orthorhombic AuBi (space group No. 63) by BEEF-vdW -> cell volume V (8 atoms) 224.4 Å³
tetragonal Rb₂GeBr₅Cl (space group No. 107) by r²SCAN+rVV10 -> volume of the conventional unit cell 548.3 Å³, number of formula units Z 2
orthorhombic PdNi₃GeSi (space group No. 51) by DFT-PBE -> cell volume V 151.4 Å³, number of formula units Z 2, volume per atom 12.62 Å³
TaNb2C3 (space group Immm) by DFT-PBE -> cell volume V 135.1 Å³, number of formula units Z 2
Z-phase CrNbN by DFT-r2SCAN -> cell volume 67.86 Å³, number of formula units Z 2, volume per atom 11.31 Å³
GeSi7 (space group R3m) by GFN1-xTB (tight binding) -> unit cell volume (hexagonal axes, 24 atoms) 533.6 Å³
monoclinic Hg₂B₂O₅ (space group No. 11) by r²SCAN+rVV10 -> cell volume V 242.3 Å³, number of formula units Z 2
triclinic AgAuCF₆ (space group No. 2) by r²SCAN+rVV10 -> cell volume V (72 atoms) 969.1 Å³, volume per atom 13.46 Å³
monoclinic InGa₃Sb₄Se₄ (space group No. 8) by rVV10 -> cell volume V (24 atoms) 752.4 Å³
monoclinic NbSn₂PtTe₈ (space group No. 10) by SCAN+rVV10 -> unit cell volume 348.8 Å³, number of formula units Z 1
rhombohedral Ta₂VMoC₄ (space group No. 160) by DFT-HSE06 -> unit cell volume (hexagonal axes) 245.9 Å³, number of atoms in the cell 24
tetragonal Rb₃PdF₅ (space group No. 100) by DFT-r2SCAN -> cell volume V (Z = 2) 354.1 Å³
triclinic ZrNb₂WO₁₀ (space group No. 1) by DFT-r2SCAN -> volume of the conventional unit cell 185.9 Å³, number of atoms in the cell 14, volume per atom 13.28 Å³
zinc-blende CuBr by BLYP -> unit cell volume 208.9 Å³, number of atoms in the cell 8, volume per atom 26.11 Å³
full-Heusler Mn₂VAl by r²SCAN0 -> volume of the unit cell (16 atoms) 246.9 Å³
HfAuGa (space group F-43m) by DFT-r2SCAN -> volume of the unit cell 240.1 Å³, number of formula units Z 4, volume per atom 20.01 Å³
orthorhombic SrMgPt₂Ga₄ (space group No. 38) by PET-OMat-S (machine-learned potential) -> unit-cell volume 312.8 Å³, number of formula units Z 2
triclinic Hf₇O₈N₄ (space group No. 2) by DFT-PBE -> unit cell volume (19 atoms) 234.5 Å³
hexagonal CsSc₁₆Te₂₀ (space group No. 187) by DFT-PBEsol -> cell volume 1139 Å³, number of formula units Z 1
monoclinic Mg₂HgZn₃O₆ (space group No. 5) by MACE-MPA-0+D3(BJ) (machine-learned potential) -> cell volume (24 atoms) 308.3 Å³
Rb4OTe (space group Cmcm) by r²SCAN+rVV10 -> unit-cell volume (Z = 4) 837.8 Å³
orthorhombic LiSnBr₃ (space group No. 36) by r²SCAN+rVV10 -> unit cell volume (Z = 4) 625.0 Å³
cubic Sr₂AuSb (space group No. 225) by r²SCAN+rVV10 -> unit cell volume (16 atoms) 480.8 Å³, volume per atom 30.05 Å³
tetragonal Zr₂PtGa₂ (space group No. 127) by DFT-r2SCAN -> conventional cell volume 178.2 Å³, number of atoms in the cell 10, volume per atom 17.82 Å³